Task: estimate the r2SCAN result for Ir3AuZn4 (I4/mmm).
Answer: interband ε2 (0.5 eV) 43, interband ε2 (0.75 eV) 31, interband ε2 (1 eV) 26, interband ε2 (1.25 eV) 26, interband ε2 (1.5 eV) 25 and interband ε2 (2 eV) 18

Task: estimate the r2SCAN result for Y5Ag4Zn (P4/mmm).
Answer: interband ε2 (3 eV) 6.5 and interband ε2 (5 eV) 4.9

Task: estimate the r2SCAN result for Au4InPd5 (P4/mmm, tetragonal).
Answer: interband ε2 (3 eV) 8.8 and interband ε2 (5 eV) 4.8

Task: estimate the r2SCAN result for MnOs3Zr2 (R-3m, rhombohedral).
Answer: interband ε2 (0.5 eV) 79, interband ε2 (0.75 eV) 72, interband ε2 (1 eV) 56, interband ε2 (1.25 eV) 45, interband ε2 (1.5 eV) 41 and interband ε2 (2 eV) 32

Task: estimate the r2SCAN result for B4Ca2Co3Ir2 (Fmmm, orthorhombic).
Answer: interband ε2 (0.5 eV) 27, interband ε2 (0.75 eV) 28, interband ε2 (1 eV) 32, interband ε2 (1.25 eV) 29, interband ε2 (1.5 eV) 27 and interband ε2 (2 eV) 20

Q: What does r2SCAN give for In5Pd6Sn (Cmmm, orthorhombic)?
A: The interband ε2 (0.5 eV) is 47, the interband ε2 (0.75 eV) is 17, the interband ε2 (1 eV) is 15, the interband ε2 (1.25 eV) is 13, the interband ε2 (1.5 eV) is 9.1 and the interband ε2 (2 eV) is 10.

Q: What does r2SCAN give for IrRu4Ti5 (P4/mmm, tetragonal)?
A: The interband ε2 (0.5 eV) is 41, the interband ε2 (0.75 eV) is 29, the interband ε2 (1 eV) is 22, the interband ε2 (1.25 eV) is 18, the interband ε2 (1.5 eV) is 20 and the interband ε2 (2 eV) is 35.

Task: estimate the r2SCAN result for Y3Mg3Pt2Au (P-62m).
Answer: interband ε2 (3 eV) 8.2 and interband ε2 (5 eV) 5.2

Q: What does r2SCAN give for Au4CaScZn2 (R-3m, rhombohedral)?
A: The interband ε2 (3 eV) is 6.0 and the interband ε2 (5 eV) is 6.5.

Q: What does r2SCAN give for BCuHf (Cmcm, orthorhombic)?
A: The interband ε2 (3 eV) is 18 and the interband ε2 (5 eV) is 9.1.

Task: estimate the r2SCAN result for Sr2Pt4InGe3 (P-4m2).
Answer: interband ε2 (3 eV) 6.7 and interband ε2 (5 eV) 5.8

Q: What does r2SCAN give for CuNi2Si4 (R-3m, rhombohedral)?
A: The interband ε2 (3 eV) is 14 and the interband ε2 (5 eV) is 9.3.

Q: What does r2SCAN give for Ag2La6Zn (P-3m1, trigonal)?
A: The interband ε2 (0.5 eV) is 94, the interband ε2 (0.75 eV) is 49, the interband ε2 (1 eV) is 34, the interband ε2 (1.25 eV) is 32, the interband ε2 (1.5 eV) is 28 and the interband ε2 (2 eV) is 20.

Q: What does r2SCAN+rVV10 give for Bi6CaLa (P4/mmm, tetragonal)?
A: The interband ε2 (0.5 eV) is 67, the interband ε2 (0.75 eV) is 50, the interband ε2 (1 eV) is 37, the interband ε2 (1.25 eV) is 39, the interband ε2 (1.5 eV) is 35 and the interband ε2 (2 eV) is 21.

Q: What does r2SCAN give for AlLaZn (Ima2, orthorhombic)?
A: The interband ε2 (3 eV) is 13 and the interband ε2 (5 eV) is 7.2.

Q: What does r2SCAN give for Pt3SnSr2Zn4 (P-4m2, tetragonal)?
A: The interband ε2 (0.5 eV) is 80, the interband ε2 (0.75 eV) is 37, the interband ε2 (1 eV) is 34, the interband ε2 (1.25 eV) is 22, the interband ε2 (1.5 eV) is 22 and the interband ε2 (2 eV) is 19.

Q: What does r2SCAN give for HfIn2 (Cmmm)?
A: The interband ε2 (0.5 eV) is 53, the interband ε2 (0.75 eV) is 40, the interband ε2 (1 eV) is 33, the interband ε2 (1.25 eV) is 30, the interband ε2 (1.5 eV) is 28 and the interband ε2 (2 eV) is 29.

Q: What does r2SCAN give for Al4InPt3Y2 (P-4m2, tetragonal)?
A: The interband ε2 (3 eV) is 8.8 and the interband ε2 (5 eV) is 7.8.

Task: estimate the r2SCAN result for Ir2Mg2PdSc5 (P4/mbm, tetragonal).
Answer: interband ε2 (0.5 eV) 66, interband ε2 (0.75 eV) 49, interband ε2 (1 eV) 34, interband ε2 (1.25 eV) 27, interband ε2 (1.5 eV) 27 and interband ε2 (2 eV) 14

Task: estimate the r2SCAN result for HRuSc (Pmma, orthorhombic).
Answer: interband ε2 (3 eV) 16 and interband ε2 (5 eV) 9.0

Q: What does r2SCAN give for AgAu5Si (P4/mmm, tetragonal)?
A: The interband ε2 (0.5 eV) is 77, the interband ε2 (0.75 eV) is 38, the interband ε2 (1 eV) is 24, the interband ε2 (1.25 eV) is 19, the interband ε2 (1.5 eV) is 16 and the interband ε2 (2 eV) is 8.7.

Task: estimate the r2SCAN result for NiS2Se3Y6 (C2/m, monoclinic).
Answer: interband ε2 (0.5 eV) 45, interband ε2 (0.75 eV) 29, interband ε2 (1 eV) 21, interband ε2 (1.25 eV) 16, interband ε2 (1.5 eV) 11 and interband ε2 (2 eV) 6.1

Q: What does r2SCAN give for C3GaTi4 MAX phase?
A: The interband ε2 (0.5 eV) is 37, the interband ε2 (0.75 eV) is 27, the interband ε2 (1 eV) is 23, the interband ε2 (1.25 eV) is 24, the interband ε2 (1.5 eV) is 24 and the interband ε2 (2 eV) is 23.